Within PBEsol, TiCuAl (I4mm) is found to have a DOS near EF (about ±0.2 eV) of 0.716 states/eV per atom, an average vF of 2.950 10⁵ m/s, a G_Hill of 68.13 GPa, a Hill Young's modulus EH of 174.7 GPa, an elastic tensor component C11 of 182.5 GPa and an elastic tensor component C12 of 104.8 GPa.

HgZnAs (F-43m) was studied in r2SCAN, where its DOS near EF (about ±0.2 eV) equals 0.544 states/eV per atom and its average vF equals 7.388 10⁵ m/s.